r2SCAN+rVV10+SOC run on Cs3NbSe2Te2 [Fmm2] finished: volume of the conventional unit cell (Z = 4) = 1399 Å³
SevenNet-l3i5 (machine-learned potential) run on VSnO4 [Cmmm] finished: cell volume = 137.2 Å³, number of formula units Z = 2
DFT-LDA run on tetragonal nickel indium silicide (Ni6InSi) [P4/mmm] finished: unit cell volume = 88.48 Å³, number of atoms in the cell = 8, volume per atom = 11.06 Å³
r2SCAN meta-GGA run on monoclinic intermetallic NbFe3Al2 [C2/m] finished: unit cell volume = 317.0 Å³, number of atoms in the cell = 24
HSE12s run on monoclinic intermetallic MoPd6Au2 [C2/m] finished: cell volume V (18 atoms) = 276.6 Å³, volume per atom = 15.36 Å³
HSE06+D3 run on orthorhombic Ga3As2P [Cmc21] finished: unit cell volume (Z = 4) = 509.3 Å³, volume per atom = 21.22 Å³
r2SCAN+rVV10 run on orthorhombic Rb2K2ZrPo4 [Pnma] finished: unit cell volume = 1680 Å³, number of formula units Z = 4
PBE+D3(BJ) run on Mg2AsBr [P3m1] finished: cell volume = 310.7 Å³, number of formula units Z = 3
PBE+D3(BJ) run on zinc-blende InP [F-43m] finished: volume of the conventional unit cell = 208.2 Å³, number of formula units Z = 4
r2SCAN meta-GGA run on tetragonal TiTaNb4Mn9Sn5 [I-4] finished: cell volume V = 665.2 Å³, number of atoms in the cell = 40
TPSSh run on tetragonal lithium yttrium lutetium sulfide (Li2YLuS4) [I-4m2] finished: cell volume = 306.4 Å³, number of formula units Z = 2
PET-OMAD-S (machine-learned potential) run on trigonal BeZn3S3Se [P3m1] finished: conventional cell volume = 149.3 Å³, number of atoms in the cell = 8
r2SCAN+rVV10 run on VS [Pmmn] finished: conventional cell volume (4 atoms) = 62.72 Å³
HSE06+D3 run on tetragonal mercury iodide (HgI) [I4/mmm] finished: conventional cell volume = 297.7 Å³, number of atoms in the cell = 8, volume per atom = 37.21 Å³
r2SCAN meta-GGA run on tetragonal cesium iron fluoride (CsFeF4) [P4/mmm] finished: unit cell volume (6 atoms) = 101.0 Å³, volume per atom = 16.84 Å³
DFT (PBE) run on ZrNi4Be8 [I4/mmm] finished: conventional cell volume (Z = 2) = 256.4 Å³
r2SCAN meta-GGA run on bct Sn [I4/mmm] finished: volume of the conventional unit cell (2 atoms) = 54.64 Å³
r2SCAN meta-GGA run on IrSbS [Pca21] finished: volume of the unit cell (Z = 4) = 224.2 Å³
DFT (PBEsol) run on orthorhombic Rb2PbBrI3 [Immm] finished: cell volume = 663.6 Å³, number of formula units Z = 2
r2SCAN meta-GGA run on Ni3Rh3Zn [R-3] finished: unit cell volume (hexagonal axes, Z = 6) = 523.3 Å³
PET-MAD-S 1.6 (machine-learned potential) run on rhombohedral hafnium zirconium titanium nitride (HfZr2Ti2N5) [R-3m] finished: unit cell volume (hexagonal axes, 30 atoms) = 330.8 Å³
MACE-MPA-0 (machine-learned potential) run on rhombohedral titanium gallium oxide (TiGa3O6) [R3] finished: volume of the conventional unit cell (hexagonal axes) = 308.3 Å³, number of atoms in the cell = 30, volume per atom = 10.28 Å³
r2SCAN meta-GGA run on UCo3NiB [P6/mmm] finished: conventional cell volume (Z = 2) = 142.6 Å³
r2SCAN meta-GGA run on CdCr2Se4 spinel finished: conventional cell volume = 1263 Å³, number of formula units Z = 8
DFT (PBE) run on trigonal barium zinc oxide (BaZnO2) [P3121] finished: cell volume = 207.1 Å³, number of atoms in the cell = 12
SevenNet-l3i5+D3(BJ) (machine-learned potential) run on monoclinic Sc3H2FBr3I3 [Cm] finished: cell volume V (24 atoms) = 528.0 Å³, volume per atom = 22.00 Å³
r2SCAN+rVV10 run on orthorhombic intermetallic NdTiBi3 [Pbcm] finished: unit cell volume = 558.6 Å³, number of formula units Z = 4
r2SCAN meta-GGA run on rhombohedral HgCdBeP3N7 [R3m] finished: cell volume (hexagonal axes, Z = 3) = 429.8 Å³
r2SCAN+rVV10 run on NiCuAs [F-43m] finished: volume of the unit cell (Z = 4) = 165.4 Å³
r2SCAN meta-GGA run on rhombohedral nickel phosphide (NiP2) [R-3] finished: unit-cell volume (hexagonal axes, 27 atoms) = 433.6 Å³
HSE06 hybrid DFT run on trigonal Al2PSb [P3m1] finished: unit cell volume = 98.48 Å³, number of formula units Z = 1
r2SCAN meta-GGA run on tetragonal intermetallic Zr2MoPd [P4/mmm] finished: unit cell volume = 74.12 Å³, number of atoms in the cell = 4